r2SCAN predicts that hexagonal AuVSe2 in P63/mmc has a density of states effective mass for electrons of 2.6 mₑ, an electron effective density of states (Nc) at room temperature of 1e+20 cm^-3, an energy distance to the next-lowest conduction band with the same spin orientation of 0.00 eV, a mh* of 3.6 mₑ, a valence-band density-of-states effective mass of 5.0 mₑ and an effective density of states in the valence band at room temperature of 2.8e+20 cm^-3.
r2SCAN gives monoclinic Sr2CaWO6 a ΔHf of -3.05 eV/atom.
HSE06 predicts that cubic DyCu4In in F-43m has an intrinsic conductivity normalised by the relaxation time τ at room temperature of 20 ×10¹⁸ per Ω m s, an intrinsic conductivity normalised by the relaxation time τ at 600 K of 27 ×10¹⁸ per Ω m s and an intrinsic conductivity normalised by the relaxation time τ at 900 K of 36 ×10¹⁸ per Ω m s.
HSE12s predicts that L10 VPt has a lowest optical-branch frequency at the BZ center (negative for an imaginary mode) of 176.7 cm⁻¹.
r2SCAN+rVV10 gives monoclinic AsSeS in P21 an energy above hull (E_hull) of 82 meV/atom, an atomization energy per atom of 3.01 eV/atom and a ρ of 3.85 g/cc.
HSE06 predicts that monoclinic CaNF in C2/m has a calculated minimum direct band gap of 2.16 eV.
r2SCAN gives tetragonal Y2Pd5Ag in I4/mmm a ρλ along the worst axis of 24.3 ×10⁻¹⁶ Ω m².
r2SCAN predicts that tetragonal YAgSb2 in P4/nmm has a shortest Ag–Sb bond length of 2.89 Å, a shortest Sb–Sb bond length of 3.03 Å and a shortest Y–Sb bond length of 3.17 Å.
r2SCAN+U+rVV10 predicts that orthorhombic Li2VI4 in Cmmm has a mean atomic spin moment of vanadium including its induced spin density of 3 Bohr magnetons.
r2SCAN+rVV10 predicts that orthorhombic RbGdZnTe3 in Cmcm has an energy above hull (E_hull) of 0.0 meV/atom, an atomization energy per atom of 3.65 eV/atom, a ρ of 5.60 g/cc and an E_form (SOC) of -1.262 eV/atom.
r2SCAN gives tetragonal NbNiCuZn in P4mm a Vzz at the Zn nucleus of -0.13 ×10²¹ V/m², an EFG asymmetry (Zn) of 0.00, a Zn quadrupolar coupling constant CQ (absolute value) of 0.378 MHz and a highest pure quadrupole resonance frequency of zinc of 0.113 MHz.
r2SCAN predicts that the (104) facet of tetragonal NdMn2Si2 in I4/mmm has a surface energy of 1.39 J/m².